Calculated properties

compound & space group & functional & result \\
\hline
ZnCO3 & Pnma & r2SCAN & average on-site force constant of Zn 124 N/m; average on-site force constant of C 889 N/m; average on-site force constant of O 399 N/m \\
SrSn$_4$Se$_8$ & R-3m, rhombohedral & r²SCAN+rVV10 & average on-site force constant of Sr 63 N/m; average on-site force constant of Sn 113 N/m; average on-site force constant of Se 79 N/m \\